Calculated properties

| Formula | Space group | Functional | Result |
|---|---|---|---|
| triclinic C$_4$H$_8$Cl$_2$N$_8$Zn | P$\bar{1}$, No. 2 | r²SCAN + SOC | valence-band spin splitting 0.00 meV; valence-band spin-splitting coefficient α 0.00 eV Å; conduction band spin-splitting energy 0.00 meV; spin-splitting strength α in the conduction band 0.00 eV Å |
| CdIn2I2Br2 | C2/m | r²SCAN + SOC | valence-band spin splitting 0.00 meV; valence-band spin-splitting coefficient α 0.00 eV Å; conduction band spin-splitting energy 0.00 meV; spin-splitting strength α in the conduction band 0.00 eV Å |
| C14H40N6O16 | P-1 | r²SCAN + SOC | valence-band spin splitting 0.00 meV; valence-band spin-splitting coefficient α 0.00 eV Å; conduction band spin-splitting energy 0.00 meV; spin-splitting strength α in the conduction band 0.00 eV Å |
| LaPO4 | Pnma | r²SCAN + SOC | valence-band spin splitting 0.00 meV; valence-band spin-splitting coefficient α 0.00 eV Å; conduction band spin-splitting energy 0.00 meV; spin-splitting strength α in the conduction band 0.00 eV Å |
| rhombohedral Ge3 Sn1 Te4 | R3m, No. 160 | r²SCAN + SOC | valence-band spin splitting 4 meV; valence-band spin-splitting coefficient α 0.42 eV Å; conduction band spin-splitting energy 21 meV |
| Y$_3$Sc$_2$Ga$_3$O$_{12}$ garnet | - | r²SCAN + SOC | valence-band spin splitting 0.00 meV; valence-band spin-splitting coefficient α 0.00 eV Å; conduction band spin-splitting energy 0.00 meV; spin-splitting strength α in the conduction band 0.00 eV Å |
| monoclinic Br1 I5 Tl6 | C2/m, No. 12 | r²SCAN + SOC | valence-band spin splitting 0.00 meV; valence-band spin-splitting coefficient α 0.00 eV Å; conduction band spin-splitting energy 0.00 meV; spin-splitting strength α in the conduction band 0.00 eV Å |
| rhombohedral B4 K1 Li3 O8 | R$\bar{3}$, No. 148 | r²SCAN + SOC | valence-band spin splitting 0.00 meV; valence-band spin-splitting coefficient α 0.00 eV Å; conduction band spin-splitting energy 0.00 meV; spin-splitting strength α in the conduction band 0.00 eV Å |
| monoclinic Br6 Ga1 Pa1 | C2/m, No. 12 | r²SCAN + SOC | valence-band spin splitting 0.00 meV; valence-band spin-splitting coefficient α 0.00 eV Å; conduction band spin-splitting energy 0.00 meV; spin-splitting strength α in the conduction band 0.00 eV Å |
| tetragonal Br1 Cl2 Mg1 Rb1 | P4/mmm, No. 123 | r²SCAN + SOC | valence-band spin splitting 0.00 meV; valence-band spin-splitting coefficient α 0.00 eV Å; conduction band spin-splitting energy 0.00 meV; spin-splitting strength α in the conduction band 0.00 eV Å |
| tetragonal Cu1 La1 O1 Te1 | P4/nmm, No. 129 | r²SCAN + SOC | valence-band spin splitting 0.00 meV; valence-band spin-splitting coefficient α 0.00 eV Å; conduction band spin-splitting energy 0.00 meV; spin-splitting strength α in the conduction band 0.00 eV Å |
| triclinic C$_{20}$H$_{11}$ClN$_2$O$_2$ | P$\bar{1}$, No. 2 | r²SCAN + SOC | valence-band spin splitting 0.00 meV; valence-band spin-splitting coefficient α 0.00 eV Å; conduction band spin-splitting energy 0.00 meV; spin-splitting strength α in the conduction band 0.00 eV Å |
| monoclinic Br4 Zr1 | C2/c, No. 15 | r²SCAN + SOC | valence-band spin splitting 0.00 meV; valence-band spin-splitting coefficient α 0.00 eV Å; conduction band spin-splitting energy 0.00 meV; spin-splitting strength α in the conduction band 0.00 eV Å |
| monoclinic B2 S4 Sr1 | Cc, No. 9 | r²SCAN + SOC | valence-band spin splitting 0.00 meV; conduction band spin-splitting energy 2 meV |
| Sr2Zn2As3 | C2/m | r²SCAN + SOC | valence-band spin splitting 0.00 meV; valence-band spin-splitting coefficient α 0.00 eV Å; conduction band spin-splitting energy 0.00 meV; spin-splitting strength α in the conduction band 0.00 eV Å |
| K2NaI3 | Immm | r²SCAN + SOC | valence-band spin splitting 0.00 meV; valence-band spin-splitting coefficient α 0.00 eV Å; conduction band spin-splitting energy 0.00 meV; spin-splitting strength α in the conduction band 0.00 eV Å |
| monoclinic C$_3$H$_7$N$_3$O$_5$ | C2/c, No. 15 | r²SCAN + SOC | valence-band spin splitting 0.00 meV; valence-band spin-splitting coefficient α 0.00 eV Å; conduction band spin-splitting energy 0.00 meV; spin-splitting strength α in the conduction band 0.00 eV Å |
| monoclinic K$_2$NaZn$_2$H$_5$C$_4$O$_{14}$ | P2$_1$/c, No. 14 | r²SCAN + SOC | valence-band spin splitting 0.00 meV; valence-band spin-splitting coefficient α 0.00 eV Å; conduction band spin-splitting energy 0.00 meV; spin-splitting strength α in the conduction band 0.00 eV Å |
| monoclinic O7 P2 Sr2 | C2/m, No. 12 | r²SCAN + SOC | valence-band spin splitting 0.00 meV; valence-band spin-splitting coefficient α 0.00 eV Å; conduction band spin-splitting energy 0.00 meV; spin-splitting strength α in the conduction band 0.00 eV Å |
| trigonal Cl2 Ir1 P1 | P3m1, No. 156 | r²SCAN + SOC | valence-band spin splitting 420 meV; conduction band spin-splitting energy 110 meV |
| triclinic C$_{10}$H$_{12}$N$_2$O$_{11}$S$_2$U | P$\bar{1}$, No. 2 | r²SCAN + SOC | valence-band spin splitting 0.00 meV; valence-band spin-splitting coefficient α 0.00 eV Å; conduction band spin-splitting energy 0.00 meV; spin-splitting strength α in the conduction band 0.00 eV Å |
| orthorhombic C$_8$H$_{20}$Cl$_3$NPd | Immm, No. 71 | r²SCAN + SOC | valence-band spin splitting 0.00 meV; valence-band spin-splitting coefficient α 0.00 eV Å; conduction band spin-splitting energy 0.00 meV; spin-splitting strength α in the conduction band 0.00 eV Å |
| orthorhombic Ac1 Li1 N3 V1 | Cmcm, No. 63 | r²SCAN + SOC | valence-band spin splitting 0.00 meV; valence-band spin-splitting coefficient α 0.00 eV Å; conduction band spin-splitting energy 0.00 meV; spin-splitting strength α in the conduction band 0.00 eV Å |
| Cs2Na3Br5 | C2/m | r²SCAN + SOC | valence-band spin splitting 0.00 meV; valence-band spin-splitting coefficient α 0.00 eV Å; conduction band spin-splitting energy 0.00 meV; spin-splitting strength α in the conduction band 0.00 eV Å |